First-principles data

formula & symmetry & method & M_tot per f.u. [Bohr magnetons] \\
\hline
PbPdO2 & Imma & r²SCAN & 0.00 \\